Simulation summary

Task: estimate the a learned potential, harmonic, on a structure that the potential relaxed and DFT didn't result for CMn3Si [Cmcm, no. 63].
Answer: edge ratio ν_high/ν_low of the lowest-lying vibrational band gap predicted by an ML potential (1 for a gapless spectrum) 1.03, E_ZP (ML potential) 57.9 meV/atom and MLIP vibrational entropy S_vib at 298 K 105.5 J/(mol K)

Q: What does PET-MAD, harmonic, on a structure that the potential relaxed and DFT didn't give for N6ScTa3 [Ia-3, no. 206]?
A: The edge ratio ν_high/ν_low of the lowest-lying vibrational band gap predicted by an ML potential (1 for a gapless spectrum) is 1.19, the E_ZP (ML potential) is 72.6 meV/atom and the MLIP vibrational entropy S_vib at 298 K is 181 J/(mol K).